Computed values

Crystal, Space group, Method, r2SCAN electronic dielectric constant
orthorhombic InAlN2, Pna21, r2SCAN, 5.49
AgAl3As2Se2, P-4m2, r2SCAN, 7.05
KPrTe4, P4/nbm, r2SCAN, 8.53
tetragonal AgHg2AlS4, I-4, r2SCAN, 7.06
Si17C18, Cm, r2SCAN, 6.65
monoclinic Tl3ScSe3, P21/m, r2SCAN, 9.15
orthorhombic Sc4TaNb3O16, Pmm2, r2SCAN, 5.09
cubic AlF3, I4132, r2SCAN, 1.62
triclinic In2O(PO4), P-1, r2SCAN, 3.96
KNb3O8, Cmcm, r2SCAN, 3.88
tetragonal Cd5OS4, I-4, r2SCAN, 5.71
Cs4NiPdSbP3, Amm2, r2SCAN, 7.12
hexagonal InGaO3, -, r2SCAN, 4.07